Simulation summary

NaRa2O6Br (space group Fm-3m)
functional: PET-MAD-S 1.6 (machine-learned potential)
shear modulus (VRH average): 50.99 GPa
E_Hill: 125.5 GPa
c11: 139.1 GPa
c12: 46.62 GPa
c44: 54.42 GPa
Poisson's ratio (Hill): 0.230

BeHg3Te4 (space group No. 115)
functional: PBEsol+D3(BJ)
shear modulus (VRH average): 16.40 GPa
E_Hill: 44.42 GPa
c11: 74.46 GPa
c12: 31.70 GPa
c13: 44.47 GPa
c33: 67.49 GPa